Computed values

Within DFT (PBEsol), SrGe₂ (space group R3̄m) is found to have a single-crystal elastic constant C13 of 21.99 GPa, a single-crystal elastic constant C33 of 116.9 GPa, a single-crystal elastic constant C44 of 38.32 GPa, an orientationally averaged unscreened plasma frequency of 2.071 eV, a ħω_p,c of 2.591 eV and a product of resistivity and electron mean free path, averaged over directions of 61.44 10⁻¹⁶ Ω m².
Ga₂MnBa₄S₆F₄ (space group Cmce) was studied in DFT (r2SCAN), where its Weiss temperature θW equals -12 K.
Within r²SCAN+rVV10 with HSE06 band edges, AlP(100) (F4̄3m) grown on La₂Sn₂O₇(100) (Fd3̄m) is found to have a valence band offset Ev(AlP) − Ev(La₂Sn₂O₇) of 2.71 eV and a conduction band offset Ec(AlP) − Ec(La₂Sn₂O₇) of 0.536 eV.
Within EAM (force field), Al₂MoTi₃ (space group Cmmm) ((100) plane strained biaxially by +1.5%) is found to have an elastic strain energy of 4.029 meV per atom and a mean biaxial stress (tension positive) of 2.360 GPa.
MnLaMg₂Ba (space group P4/mmm) was studied in DFT (r2SCAN) (remark: doubtful), where its formation energy equals 0.15 eV/atom.
Within hybrid DFT (HSE06), Ni15FeSi8O32 (space group C2/m) is found to have a mass per unit volume of 5.31 g/cm3.
CuRh₃Y₄ (space group P4/mmm) was studied in DFT (r2SCAN), where its mean imaginary part of the interband dielectric function from 800 to 2500 nm equals 31.
Within DFT (r2SCAN), Zn₁₇HfY (space group R3m) is found to have an interband imaginary permittivity ε″ at 3 eV of 27 and an interband imaginary permittivity ε″ at 5 eV of 5.9.
Within DFT (r2SCAN), cristobalite-type BPO₄ is found to have a rigidity modulus of 66 GPa and an E-modulus of 148 GPa.
CuNi₆Ti (space group P4/mmm) was studied in DFT (r2SCAN), where its on-site magnetic moment m_Ti equals -0.18 μB and its on-site magnetic moment m_Cu equals 0.04 μB.
Within DFT (r2SCAN), CePdAsO (space group P4/nmm) is found to have a calculated bandgap of 0.00 eV.
A strontium antisite on the potassium site in SrK₂P₄O₁₂ (space group I4̄) (optimal growth conditions for forming the defect) was studied in r²SCAN with HSE06 band edges, where its formation energy (charge +1, Fermi level at VBM) equals -3.29 eV and its formation energy (charge -1, Fermi level at VBM) equals 8.04 eV.
PuBiTl₂Se₄ (space group P2/m) was studied in r²SCAN+rVV10, where its absolute local spin moment on Pu including SOC equals 4.62 μB.
Within DFT (PBEsol), tantalum replacing molybdenum (site 1 of 2) in Mo₃Gd₂O₁₂ (space group P4̄2₁m) (1 of 6 replaced) is found to have a total spin magnetic moment of the cell of 27 μB and a highest spin moment of any atom of 6.839 μB.
Ti₆ON₂ (space group P3̄1m) was studied in DFT (r2SCAN), where its bulk modulus B equals 193 GPa.
YMg(110) (Pm3̄m) on an As₂Te₃(201) (C2/m) substrate was studied in r²SCAN+rVV10, where its shortest nearest-neighbor distance across the interface equals 2.66 Å and its dipole potential step across the interface equals -0.70 eV.